formula & space group & theory & remark & result \\
\hline
GaO₃Sb & Pcca & DFT (r2SCAN) & - & cell volume 267.7 Å³; number of formula units Z 4; volume per atom 13.39 Å³ \\
AlCo₇ & Fm-3m & OFR2 & - & unit-cell volume 342.6 Å³; number of atoms in the cell 32 \\
Cd₂Pt & Fm-3m & DFT (PBEsol) & - & volume of the unit cell 255.0 Å³; number of formula units Z 4 \\
americium dioxide (AmO₂) & Fm-3m & DFT (PBEsol) & - & volume of the conventional unit cell (Z = 4) 151.2 Å³ \\
Mg5Pd & P4/mmm & hybrid DFT (HSE06) & - & unit cell volume 122.8 Å³; number of formula units Z 1 \\
CdHgS₄Zn₂ & P3m1 & SevenNet-0 (machine-learned potential) & - & conventional cell volume 186.4 Å³; number of formula units Z 1 \\
CoFePt₄Ta₂ & Cmmm & EAM (force field) & - & unit cell volume (Z = 2) 232.0 Å³ \\
RbPS2Cl2 & C2/c & r2SCAN+rVV10 & - & unit cell volume (Z = 4) 678.2 Å³ \\
ordered Ga₁.₅Al₀.₅AsN & P3m1 & DFT (PBEsol) & - & unit cell volume (8 atoms) 132.8 Å³ \\
Br₃GaTl & P2₁/c & r2SCAN+rVV10 & - & conventional cell volume 651.6 Å³; number of atoms in the cell 20 \\
NbS₆Sn₂ & R-3 & r2SCAN+D3(BJ) & - & unit cell volume (hexagonal axes) 607.5 Å³; number of formula units Z 3 \\
ordered Ba₂Ge₀.₅Si₀.₅ & R-3m & DFT (r2SCAN) & - & conventional cell volume (hexagonal axes, 18 atoms) 769.5 Å³ \\
ZrMoS4 & Pm & GFN1-xTB (tight binding) & doubtful: it relaxed to a cell whose proportions differ from the given one's by over 8% & cell volume V 116.2 Å³; number of formula units Z 1 \\
YbPdBi & F-43m & MACE-MPA-0 (machine-learned potential) & - & conventional cell volume 303.5 Å³; number of formula units Z 4 \\
Bi₂HgO₄ & C2/m & DFT (PBEsol) & - & cell volume 260.3 Å³; number of atoms in the cell 14 \\
NaAg3O2 & Ibam & hybrid DFT (HSE06) & - & unit cell volume (Z = 4) 390.7 Å³ \\
InNb₃Ta & C2/m & DFT (r2SCAN) & - & unit cell volume (Z = 4) 374.6 Å³ \\
Hg₄Se₂SnTe₃ & R-3m & optPBE-vdW & - & volume of the unit cell (hexagonal axes, 30 atoms) 852.2 Å³ \\
MoNb₂S₈Zr & Imm2 & r2SCAN+D3(BJ) & - & conventional cell volume (Z = 2) 473.1 Å³ \\
nitrogen (N) & C222₁ & r2SCAN+D3(BJ) & doubtful: two programs disagree under rVV10 & unit-cell volume 171.7 Å³; number of atoms in the cell 8; volume per atom 21.46 Å³ \\
Cu₃In₆SiTe₁₃Tl & R3 & r2SCAN+rVV10 & - & cell volume V (hexagonal axes, 72 atoms) 2352 Å³ \\
MgZnO2 & Fd-3m & DFT (PBEsol) & - & volume of the unit cell 610.7 Å³; number of formula units Z 16 \\
Ag₂Cu₃NiSn₂ & Pm & DFT (r2SCAN) & - & volume of the conventional unit cell 123.5 Å³; number of formula units Z 1; volume per atom 15.44 Å³ \\
Al₂InO₆Sc & R3 & DFT (PBE) & - & unit cell volume (hexagonal axes, Z = 3) 310.1 Å³ \\
B₃GaLuY₃ & Cm & DFT (r2SCAN) & - & volume of the unit cell 293.6 Å³; number of atoms in the cell 16 \\
Pd5PbP & P4/mmm & WC & - & unit cell volume (Z = 1) 111.0 Å³ \\
NaC2O2 & C2/m & MACE-MPA-0 (machine-learned potential) & doubtful & unit cell volume (Z = 4) 274.8 Å³ \\
KAm2Cl6 & P-31m & r2SCAN+rVV10 & - & cell volume V (9 atoms) 290.2 Å³ \\
CeO₉Rb₃U₂ & P3m1 & r2SCAN+U & - & volume of the conventional unit cell (Z = 1) 247.2 Å³; volume per atom 16.48 Å³ \\
PdPtTi₆ & Pm-3 & revTPSS & - & cell volume 124.6 Å³; number of atoms in the cell 8 \\
TaNbAl6 & C2/m & DFT (PBEsol) & - & cell volume V 250.6 Å³; number of formula units Z 2 \\
Sc₂Se₂Te & Immm & DFT-LDA & - & unit cell volume 250.5 Å³; number of atoms in the cell 10 \\